Computed values

InV3Sb5 in P6/mmm, no. 191 by r²SCAN+rVV10 => absorptive part of the interband relative permittivity at 3 eV 18, absorptive part of the interband relative permittivity at 5 eV 8.6